First-principles data

cubic intermetallic Au2CuSn (Fm-3m)
functional: SevenNet-0 (machine-learned potential)
frequency of the lowest Γ-point optical mode (negative values denote imaginary frequencies): 54.38 cm-1

cubic intermetallic TiOsCoGa (F-43m)
functional: HSEsol
frequency of the lowest Γ-point optical mode (negative values denote imaginary frequencies): 224.1 cm-1

trigonal intermetallic TiTaNbRu3 (P3m1)
functional: PBEsol
frequency of the lowest Γ-point optical mode (negative values denote imaginary frequencies): 107.5 cm-1

rhombohedral potassium mercury antimonide (K4HgSb2) (R-3m)
functional: PET-OMAD-S+D3(BJ) (machine-learned potential)
frequency of the lowest Γ-point optical mode (negative values denote imaginary frequencies): 27.46 cm-1
κ_l,avg (300 K): 0.716 W/mK
κ_L perpendicular to c at 300 K: 0.710 W/mK
lattice thermal conductivity in the c direction at 300 K: 0.727 W/mK
average lattice thermal conductivity of the isotopically pure crystal at 300 K: 0.716 W/mK

monoclinic tantalum niobium arsenide (TaNbAs4) (Cm), +3% uniaxial strain along [001], other dimensions held
functional: GAM
frequency of the lowest Γ-point optical mode (negative values denote imaginary frequencies): 108.1 cm-1

tetragonal KMg4SbBi2 (P4/mmm), +2.4% uniaxial strain along [001], other dimensions held
functional: r²SCAN
frequency of the lowest Γ-point optical mode (negative values denote imaginary frequencies): 41.72 cm-1

rhombohedral LaAsO3 (R3m)
functional: r2SCAN+D3(BJ)-ATM
frequency of the lowest Γ-point optical mode (negative values denote imaginary frequencies): 120.3 cm-1
average ε_∞: 3.311
mean long-wavelength refractive index: 1.819
optical anisotropy Δn (n_e − n_o): -0.082

tetragonal CoRhNi4Zn2C2 (I4/mmm)
functional: PBEsol
frequency of the lowest Γ-point optical mode (negative values denote imaginary frequencies): -51.05 cm-1

trigonal yttrium silver selenide (YAgSe2) (P-3m1)
functional: r²SCAN
frequency of the lowest Γ-point optical mode (negative values denote imaginary frequencies): 39.80 cm-1

rhombohedral CaAl2B2O7 (R32)
functional: PBEsol
frequency of the lowest Γ-point optical mode (negative values denote imaginary frequencies): 39.18 cm-1
average ε_∞: 2.531
mean long-wavelength refractive index: 1.591
optical anisotropy Δn (n_e − n_o): -0.077

Li2RaGeSe4 (I-42m), -0.8% biaxial strain in the (001) plane
functional: PBEsol
frequency of the lowest Γ-point optical mode (negative values denote imaginary frequencies): 51.47 cm-1

trigonal intermetallic SrCaAu2Ga2 (P-3m1)
functional: PBEsol
frequency of the lowest Γ-point optical mode (negative values denote imaginary frequencies): 57.38 cm-1

monoclinic CsKCd2SPo2 (Cm), +3.6% biaxial strain in the (001) plane
functional: HSE06
frequency of the lowest Γ-point optical mode (negative values denote imaginary frequencies): 38.68 cm-1

orthorhombic intermetallic FeZn2 (Cmcm)
functional: PBEsol
frequency of the lowest Γ-point optical mode (negative values denote imaginary frequencies): 86.44 cm-1

rhombohedral scandium aluminum nitride (ScAl3N4) (R3m), -0.75% biaxial strain in the (0001) plane
functional: PBEsol
frequency of the lowest Γ-point optical mode (negative values denote imaginary frequencies): 86.63 cm-1
average ε_∞: 5.396
mean long-wavelength refractive index: 2.323
optical anisotropy Δn (n_e − n_o): -0.051

chalcopyrite CuGaS2, -2% uniaxial strain along [110]
functional: PET-OMat-S (machine-learned potential)
frequency of the lowest Γ-point optical mode (negative values denote imaginary frequencies): 75.36 cm-1

triclinic BaCaGe4O10 (P1)
functional: PBEsol
frequency of the lowest Γ-point optical mode (negative values denote imaginary frequencies): 74.42 cm-1
average ε_∞: 4.057
mean long-wavelength refractive index: 2.014

trigonal strontium lanthanum palladium antimonide (SrLaPd2Sb2) (P-3m1)
functional: r²SCAN
frequency of the lowest Γ-point optical mode (negative values denote imaginary frequencies): 44.91 cm-1

cubic intermetallic TiAl (Fd-3m)
functional: LDA
remark: doubtful
frequency of the lowest Γ-point optical mode (negative values denote imaginary frequencies): 169.0 cm-1

trigonal intermetallic RhCu2Al3 (P-3m1)
functional: PBEsol
frequency of the lowest Γ-point optical mode (negative values denote imaginary frequencies): 108.3 cm-1
phonon-limited in-plane resistivity ρ_ab at 300 K: 7.450 μΩ·cm
phonon-limited electrical resistivity ρ_c at 300 K: 11.19 μΩ·cm
electron-phonon interaction constant lambda: 0.249
mean free path of electrons at 300 K: 16.42 nm

cubic intermetallic Ir7In (Fm-3m)
functional: HSEsol
frequency of the lowest Γ-point optical mode (negative values denote imaginary frequencies): 96.67 cm-1

rhombohedral cadmium zinc tin oxide (CdZnSn2O6) (R3)
functional: HISS
frequency of the lowest Γ-point optical mode (negative values denote imaginary frequencies): 115.1 cm-1

tetragonal BSi2As (I-42d), +0.75% biaxial strain in the (001) plane
functional: HSE06
frequency of the lowest Γ-point optical mode (negative values denote imaginary frequencies): 157.7 cm-1

monoclinic AuGeAs2 (C2/m)
functional: HSE06
frequency of the lowest Γ-point optical mode (negative values denote imaginary frequencies): -38.24 cm-1